Ca3Rh2In2 [Pbcm] | r²SCAN | rhodium 4d occupation number per atom: 8.8 | centroid of the occupied Rh 4d PDOS (EF = 0): -1.84 eV | indium 5s occupation number per atom: 1.5 | centroid of the occupied In 5s PDOS (EF = 0): -5.68 eV | indium 5p occupation number per atom: 2.6 | centroid of the occupied In 5p PDOS (EF = 0): -1.98 eV